Calculated properties

compound & space group & case & functional & remark & result & measured \\
\hline
rocksalt BaTe & - & under uniaxial strain of +0.75% in the [001] direction & GGA-PBEsol & - & energy relative to the unstrained cell 0.506 meV/atom; uniaxial stress, positive in tension 0.546 GPa & - \\
rocksalt CaS & Fm$\bar{3}$m & -1.6% biaxial strain parallel to (111) & PET-OMat-S (machine-learned potential) & - & energy relative to the unstrained cell 4.432 meV/atom; mean in-plane stress, positive in tension -1.931 GPa & - \\
HfO$_4$Zr & P$\bar{4}$m2 & +4.5% [001]/[110] shear strain & r2SCAN meta-GGA & - & energy relative to the unstrained cell 1.607 meV/atom; shear stress 1.096 GPa & - \\
Ag & - & +0.75% biaxial strain parallel to (001) & PBEsol+SOC & doubtful: the k-mesh, or the interpolation on it, may be too coarse & energy relative to the unstrained cell -0.064 meV/atom; mean in-plane stress, positive in tension 0.022 GPa & - \\
BaCu$_2$Se$_2$ & I4/mmm & -1.5% biaxial strain parallel to (001) & GGA-PBEsol & - & energy relative to the unstrained cell 3.304 meV/atom; mean in-plane stress, positive in tension -1.690 GPa & - \\
cubic KO$_3$Ta & - & +2.4% biaxial strain parallel to (001) & GGA-PBEsol & - & energy relative to the unstrained cell 20.81 meV/atom; mean in-plane stress, positive in tension 10.54 GPa & - \\
AsGa & - & under uniaxial strain of -1.5% in the [001] direction & GGA-PBE & - & energy relative to the unstrained cell 1.247 meV/atom; uniaxial stress, positive in tension -1.101 GPa; hole mass (harmonic mean over directions) 0.057 m_e & unstrained AsGa (F-43m): hole mass 0.5 m_e (298 K) \\
Al$_2$O$_4$Zn spinel & Fd$\bar{3}$m & under uniaxial strain of +2.4% in the [001] direction & rigid-ion Morse (force field) & - & energy relative to the unstrained cell 2.342 meV/atom; uniaxial stress, positive in tension 3.437 GPa & - \\